DFT results

Sr2Pd2ZnAl (Ibam) | r²SCAN | Pd 4d electron count per atom (filled states): 9.6 | palladium 4d band centre (filled states only, Fermi level at zero): -3.25 eV | Zn 3d electron count per atom (filled states): 10 | zinc 3d band centre (filled states only, Fermi level at zero): -7.35 eV | Al 3p electron count per atom (filled states): 2.4 | aluminum 3p band centre (filled states only, Fermi level at zero): -3.08 eV
Pr5Si2O8(SeO3)3F (P-1) | r²SCAN | Pr 5d electron count per atom (filled states): 1.1 | DOS-weighted average of E − E_VBM over occupied Pr 5d states: -2.99 eV | Si 3p electron count per atom (filled states): 0.9 | DOS-weighted average of E − E_VBM over occupied Si 3p states: -3.62 eV | Se 4p electron count per atom (filled states): 2.1 | DOS-weighted average of E − E_VBM over occupied Se 4p states: -4.82 eV
LiGd4CuO8 (Cmmm) | r²SCAN | Gd 5d electron count per atom (filled states): 1.2 | DOS-weighted average of E − E_VBM over occupied Gd 5d states: -2.58 eV | Gd 4f electron count per atom (filled states): 7.1 | DOS-weighted average of E − E_VBM over occupied Gd 4f states: -2.26 eV | Cu 3d electron count per atom (filled states): 9.0 | DOS-weighted average of E − E_VBM over occupied Cu 3d states: -3.63 eV
Sr4Ag3Ga (Pmm2) | r²SCAN | Ag 4d electron count per atom (filled states): 9.9 | silver 4d band centre (filled states only, Fermi level at zero): -5.05 eV | Ga 4s electron count per atom (filled states): 1.7 | gallium 4s band centre (filled states only, Fermi level at zero): -5.87 eV | Ga 4p electron count per atom (filled states): 3.1 | gallium 4p band centre (filled states only, Fermi level at zero): -1.30 eV
CoPd3O6 (Cmmm) | r²SCAN+U | Co 3d electron count per atom (filled states): 7.2 | DOS-weighted average of E − E_VBM over occupied Co 3d states: -3.26 eV | Pd 4d electron count per atom (filled states): 8.1 | DOS-weighted average of E − E_VBM over occupied Pd 4d states: -3.80 eV | O 2p electron count per atom (filled states): 4.9 | DOS-weighted average of E − E_VBM over occupied O 2p states: -4.27 eV
Ba2Rh3PtSn4 (P-4m2) | r²SCAN | Sn 5s electron count per atom (filled states): 1.5 | tin 5s band centre (filled states only, Fermi level at zero): -7.60 eV | Sn 5p electron count per atom (filled states): 2.8 | tin 5p band centre (filled states only, Fermi level at zero): -2.91 eV
Ba2MgGa3Ge4 (P-4m2) | r²SCAN | Ge 4s electron count per atom (filled states): 1.5 | germanium 4s band centre (filled states only, Fermi level at zero): -8.47 eV | Ge 4p electron count per atom (filled states): 3.2 | germanium 4p band centre (filled states only, Fermi level at zero): -2.94 eV
Ba2Pt4CuSb3 (P-4m2) | r²SCAN | Sb 5s electron count per atom (filled states): 1.7 | antimony 5s band centre (filled states only, Fermi level at zero): -9.92 eV | Sb 5p electron count per atom (filled states): 3.7 | antimony 5p band centre (filled states only, Fermi level at zero): -3.70 eV
YPd8P2 (C2/m) | r²SCAN | Y 4d electron count per atom (filled states): 1.8 | yttrium 4d band centre (filled states only, Fermi level at zero): -2.94 eV | Pd 4d electron count per atom (filled states): 9.2 | palladium 4d band centre (filled states only, Fermi level at zero): -3.17 eV | P 3p electron count per atom (filled states): 3.4 | phosphorus 3p band centre (filled states only, Fermi level at zero): -5.27 eV
Th3SnN3 (C2/m) | r²SCAN | Th 6d electron count per atom (filled states): 1.8 | thorium 6d band centre (filled states only, Fermi level at zero): -3.37 eV | Th 5f electron count per atom (filled states): 0.6 | thorium 5f band centre (filled states only, Fermi level at zero): -2.49 eV | Sn 5s electron count per atom (filled states): 1.5 | tin 5s band centre (filled states only, Fermi level at zero): -6.91 eV
ScIrGa3 (Pm-3m) | r²SCAN | Ga 4p electron count per atom (filled states): 2.2 | gallium 4p band centre (filled states only, Fermi level at zero): -4.14 eV
C14H10CdN6S2 (P-1) | r²SCAN+rVV10 | H 1s electron count per atom (filled states): 0.7 | DOS-weighted average of E − E_VBM over occupied H 1s states: -6.26 eV | S 3p electron count per atom (filled states): 4.4 | DOS-weighted average of E − E_VBM over occupied S 3p states: -2.05 eV
Sb4S5Cl2 (Pnma) | r²SCAN+rVV10 | Sb 5s electron count per atom (filled states): 1.8 | DOS-weighted average of E − E_VBM over occupied Sb 5s states: -8.05 eV | Sb 5p electron count per atom (filled states): 2.3 | S 3p electron count per atom (filled states): 4.6 | DOS-weighted average of E − E_VBM over occupied S 3p states: -2.43 eV | Cl 3p electron count per atom (filled states): 5.5
KRaP (Pnma) | r²SCAN+rVV10 | K 3p electron count per atom (filled states): 6.0 | DOS-weighted average of E − E_VBM over occupied K 3p states: -14.63 eV | P 3p electron count per atom (filled states): 4.9 | DOS-weighted average of E − E_VBM over occupied P 3p states: -0.67 eV
LaAg2GeSi (I4mm) | r²SCAN | Ge 4s electron count per atom (filled states): 1.4 | germanium 4s band centre (filled states only, Fermi level at zero): -8.92 eV | Ge 4p electron count per atom (filled states): 3.1 | germanium 4p band centre (filled states only, Fermi level at zero): -2.99 eV | Si 3p electron count per atom (filled states): 3.1 | silicon 3p band centre (filled states only, Fermi level at zero): -3.18 eV
C8H16CuF6N4O4V (P2/c) | r²SCAN+rVV10 | V 3d electron count per atom (filled states): 2.7 | DOS-weighted average of E − E_VBM over occupied V 3d states: -4.38 eV | C 2p electron count per atom (filled states): 2.4 | DOS-weighted average of E − E_VBM over occupied C 2p states: -5.85 eV | O 2p electron count per atom (filled states): 5.1 | DOS-weighted average of E − E_VBM over occupied O 2p states: -3.67 eV